Computed values

When SrC2O2N2 [R3c] is calculated with r²SCAN, the volume of the conventional unit cell (hexagonal axes) is 1544 Å³ and the number of atoms in the cell is 126.

When AgGaS2 (AGS) [R-3m, no. 166] is calculated with MS-PBEl, the volume of the conventional unit cell (hexagonal axes, Z = 3) is 249.3 Å³ and the volume per atom is 20.77 Å³.

When SrMg2Al2N4 [P4/m, no. 83] is calculated with r²SCAN, the cell volume is 221.4 Å³ and the number of formula units Z is 2.

When Ti6Ga2Al [P-62m, no. 189] is calculated with r²SCAN, the cell volume V (Z = 1) is 150.8 Å³.